DFT results

Calculations on BaLaMg2In2 (P-3m1) with r2SCAN yield a CIELAB lightness L* of 78, an a* of 2, a CIELAB b* of -1 and a chroma in the CIE L*a*b* colour space of 2. With HSE06, we obtain for Ag4S4Ti (I-42m) a computed band gap of 2.16 eV. With r²SCAN+rVV10, we obtain for AgBr7 (P-1) a me* (8° from [001]) of 0.23 m_e, an electron effective mass along a direction 18° from [100] of 1.3 m_e and a conduction-band effective mass along the ac-plane normal of 4.6 m_e. Calculations on glassy Si0.58Al0.15B0.14Sr0.13O0.69N0.69 with r²SCAN+rVV10 (remark: a learned potential made the glass) yield a harmonic vibrational heat capacity per unit mass at 100 K of 0.215 J/g·K, a harmonic vibrational heat capacity per unit mass at 150 K of 0.348 J/g·K, a harmonic vibrational heat capacity per unit mass at 200 K of 0.466 J/g·K, a harmonic vibrational heat capacity per unit mass at 250 K of 0.567 J/g·K, a harmonic vibrational heat capacity per unit mass at room temperature of 0.652 J/g·K and a harmonic vibrational heat capacity per unit mass at 400 K of 0.780 J/g·K. Calculations on Ag3CrF7 (Cm) with r2SCAN yield a volume magnetization μ0M of 0.16 T and a spin polarization at EF of 100 %. Calculations on Sc6O4Se5 (C2/m) with HSE06 yield a computed Eg (direct) of 2.28 eV. Calculations on CeN4PuSr2 (P2/m) with r2SCAN yield a highest spin moment in any atom-centred sphere of 3.71 μ_B. Calculations on HfMnB4 (P6/mmm) with r2SCAN yield an atomic volume of 8.9 A^3/atom. With HSE06, we obtain for Sr2RuAgSi2 (P-4m2) (remark: doubtful: it includes the strain energy of another functional's geometry) an E_f of -0.30 eV/atom. With HSE06, we obtain for the Ga–Sn complex (Ga_Si–Sn_Si) in low quartz (O2Si) (remark: the host may rearrange around Ga_Si–Sn_Si(+1)) a binding energy for Fermi level at the valence band maximum (positive if bound) of 0.17 eV. Calculations on AgF8Fr2 (I4/mmm) with r2SCAN yield an electron effective mass of 36.00 m_e. With r²SCAN+rVV10, we obtain for C2H3K2O5P (P21/c) a number of electrons in occupied 3p states per K atom of 6.0, a mean energy of the filled potassium 3p states measured from the valence band edge of -11.14 eV, a number of electrons in occupied 1s states per H atom of 0.5, a mean energy of the filled hydrogen 1s states measured from the valence band edge of -5.19 eV, a number of electrons in occupied 2p states per C atom of 2.5 and a mean energy of the filled carbon 2p states measured from the valence band edge of -4.47 eV. Calculations on Ac3CuMn2O9 (P-3m1) with HSE06 yield a magnitude of the largest Mn magnetic moment within atomic spheres of 3.03 μ_B and a magnitude of the largest Cu magnetic moment within atomic spheres of 0.59 μ_B. With r2SCAN, we obtain for LaPt3Al2 (P6/mmm) a plasma energy of 5.73 eV, an rms Fermi velocity ⟨v_F²⟩^(1/2) of 8.56 ×10⁵ m/s, a ρ0λ product of 13.3 ×10⁻¹⁶ Ω m², a minimum unscreened plasma frequency of 3.71 eV, a maximum plasma frequency of 8.41 eV and a ρλ product along the best axis of 6.64 ×10⁻¹⁶ Ω m². With r2SCAN, we obtain for PbCrO4 (Pnma) an E(VB) − E(VB−1) of 0.00 eV. With r2SCAN, we obtain for HfZrTiPd4As4 (Pm) a DOS at the Fermi level of 0.14 per eV per atom.